Formula  Symmetry  Case  Theory  Maximum host-atom displacement [Å]
GaAl₄B₃P₈  Cm  Gaᵢ⁰ center, 32-atom cell  r2SCAN  1.018
Ta₃W₂Mo₄  P-3m1  V_W⁰ center, 36-atom cell  r2SCAN  0.074
Ca₅MnSe₆  C2/m  Mnᵢ⁰ center, 36-atom cell  r2SCAN  1.251
AmOCl  P4/nmm  neutral Cu interstitial, 24-atom cell  PBEsol  0.079
Sc₂InHf₂N₅  C2/m  Oᵢ⁰ center, 30-atom cell  PBEsol  0.411
CsMg₂Cd₂As₃  Pmmm  Asᵢ⁰ center, 32-atom cell  r2SCAN  1.127
Ba₂Mg₂Ga  C2/c  Gaᵢ⁰ center, 40-atom cell  r2SCAN  0.558